DFT results

1. Hf2SnC MAX phase: MS2 lattice parameter a 3.311 Å, unit-cell edge length c 14.417 Å [observed: a = 3.32, c = 14.388 Å]
2. NiF3 (space group C2/m, no. 12): r2SCAN+U+rVV10 number of electrons in occupied 3d states per Ni atom 7.9, Ni 3d-band center vs. VBM (occupied states) -3.05 eV, number of electrons in occupied 2p states per F atom 5.5, F 2p-band center vs. VBM (occupied states) -2.76 eV
3. Cs2MgGeS4 (space group Fddd, no. 70): r2SCAN+rVV10 energy above the ground-state hull 34 meV atom⁻¹, cohesive energy of the solid 3.73 eV per atom, mass density 3.27 g/cm³
4. LiCo2Ge(110) slab (space group Fm-3m, no. 225), top layer LiCo2Ge, then LiCo2Ge: r2SCAN directionally averaged tensile surface stress 0.3 N/m
5. Sc2BN3 (space group C2/m, no. 12): HSE06 calculated band gap 0.00 eV
6. Zr3S4 (space group Cmmm): r2SCAN bare plasma frequency ω_pl 5.01 eV, √⟨v_F²⟩ 6.24 ×10⁵ m/s, ρ_0 × λ 13.4 ×10⁻¹⁶ Ω m², minimum plasma frequency 4.54 eV, highest plasma frequency ω_p in any direction 5.75 eV, product of bulk resistivity and mean free path (ρ_0λ) along the optimal axis 10.8 ×10⁻¹⁶ Ω m²
7. Au(001)/Ta2O5(111) (B-type pentoxide structure) stack: r2SCAN+rVV10 equilibrium interfacial distance d_0 1.93 Å
8. Zr3AlC2 MAX phase, 600 K: r2SCAN phonon frequency below which 50% of the heat is carried 81 cm^-1, phonon frequency below which 90% of the heat is carried 216 cm^-1
9. BiIn2Te4 (space group P4/nnc, no. 126): r2SCAN+rVV10 mean atoms-in-molecules (AIM) charge on Bi 0.60 e, mean atoms-in-molecules (AIM) charge on In 0.82 e, mean atoms-in-molecules (AIM) charge on Te -0.56 e
10. La2MgTiO6 (space group P2_1/c, no. 14), point defect Mn_Mg: r2SCAN with HSE06 band edges (remark: further charges may be stable) ZPL energy for hole capture by the +1 charge state 2.80 eV, lattice relaxation energy for hole capture by the +1 charge state 1.21 eV, mean energy of the phonons coupled to hole capture by a centre of charge +1 66 meV, lower bound to the Huang-Rhys S factor for hole capture at a centre in charge state +1 18.4, luminescence band maximum for radiative capture of a hole by the defect with charge +1 1.59 eV
11. half-Heusler GdPtSb: r2SCAN ΔE to next VB (same spin) 0.00 eV
12. Y2ScPd9 (space group P4/mmm, no. 123): r2SCAN unscreened Drude plasma frequency ħω_p 4.44 eV, lowest unscreened intraband plasma energy over electric-field directions 4.31 eV, lowest-energy plasmon 9.11 eV, solar absorptance α_s (opaque) 49 %, luminous transmittance of a 10 nm thick film 16 %, spectral width of the indefinite-permittivity range 0.00 eV
13. K3CeBi2Te6 (space group C2/m, no. 12): r2SCAN+rVV10 distance between the nearest bismuth and tellurium atoms 3.15 Å, distance between the nearest cerium and tellurium atoms 3.21 Å, distance between the nearest potassium and tellurium atoms 3.48 Å
14. Fe4Co8AlSi3 (space group R-3m, no. 166): r2SCAN logarithmic volume derivative of the magnetic moment 0.28, modulus of hydrostatic compression 226 GPa
15. Y5Ge3(10-10) (P6_3/mcm) on top of LaAsTe(101) (Pnma): r2SCAN+rVV10 (remark: this method failed a lab check: work of separation) work of separation per unit area 1.58 J/m²
16. C6H6As2Cl4N2 (space group P-1, no. 2): HSE06 calculated band gap 3.78 eV